Computed values

Crystal; Space group; Method; Remark; Result
Ba4In2Te2Se5; Imm2; r2SCAN; -; volume of the conventional unit cell (Z = 2) 1092 Å³
TaCr2CN2; P3m1; PET-OMat-S (machine-learned potential); -; "volume of the conventional unit cell 54.99 Å³; number of atoms in the cell 6; volume per atom 9.164 Å³"
SrMg2PtPb; Fmm2; r2SCAN+SOC; -; "volume of the conventional unit cell (Z = 4) 501.6 Å³; volume per atom 25.08 Å³"
Na2WTlF6; Fm-3m; rev-vdW-DF2; -; "volume of the conventional unit cell 826.6 Å³; number of formula units Z 4"
VAu2; Immm; vdW-DF-cx; "not the ground state; doubtful: it relaxed to a cell whose proportions differ from the given one's by over 8%"; "volume of the conventional unit cell 97.79 Å³; number of formula units Z 2; volume per atom 16.30 Å³"
SnGeO2; P2_1; PET-OMat-S (machine-learned potential); -; "volume of the conventional unit cell 136.5 Å³; number of formula units Z 2; volume per atom 17.06 Å³"
Ca3SiO; Pm-3m; PBE; -; "volume of the conventional unit cell 104.9 Å³; number of formula units Z 1"
Ca2Cu4In3; Cmce; r2SCAN; -; "volume of the conventional unit cell 707.8 Å³; number of atoms in the cell 36"
Ti5CoSb2; I4/mcm; PBE; -; volume of the conventional unit cell (32 atoms) 556.8 Å³
SeF4; P21; rVV10; doubtful; "volume of the conventional unit cell 157.7 Å³; number of atoms in the cell 10"
K2CuBiI6; Fm-3m; PBEsol; -; volume of the conventional unit cell (40 atoms) 1569 Å³
LaSc2S4I; P4/mmm; r2SCAN; -; "volume of the conventional unit cell 246.2 Å³; number of formula units Z 1"
Cs2Hg3Zr2S8; P-1; r2SCAN; -; volume of the conventional unit cell (15 atoms) 454.6 Å³
Cs4Pb2Cl4IBr3; Amm2; HSE06; -; "volume of the conventional unit cell 1204 Å³; number of formula units Z 2"
La4CoPd; C2/c; r2SCAN; -; "volume of the conventional unit cell 687.1 Å³; number of atoms in the cell 24; volume per atom 28.63 Å³"
MnSn; P2_13; PBEsol; -; "volume of the conventional unit cell (Z = 4) 131.2 Å³; volume per atom 16.40 Å³"
Ti3Zn2In; P4/mmm; r2SCAN-L; -; "volume of the conventional unit cell 99.20 Å³; number of formula units Z 1"
Cs2CaV4O12; P4/mmm; PBEsol; -; "volume of the conventional unit cell (19 atoms) 331.2 Å³; volume per atom 17.43 Å³"
Rb2CdGeSe4; I-42m; r2SCAN; -; "volume of the conventional unit cell (16 atoms) 478.8 Å³; volume per atom 29.93 Å³"
BiCu; P6_3/mmc; MACE-MPA-0 (machine-learned potential); -; "volume of the conventional unit cell 86.76 Å³; number of atoms in the cell 4"
Ni5GaP; P4/mmm; r2SCAN; -; "volume of the conventional unit cell (Z = 1) 78.75 Å³; volume per atom 11.25 Å³"
HgCd3S2Se2; P3m1; SevenNet-0 (machine-learned potential); -; "volume of the conventional unit cell 226.7 Å³; number of formula units Z 1"
CaMn5As4; P-3m1; r2SCAN; -; volume of the conventional unit cell (10 atoms) 200.7 Å³
LaLuO3 (lanthanum lutetium oxide); P3m1; r2SCAN; -; "volume of the conventional unit cell 73.02 Å³; number of formula units Z 1"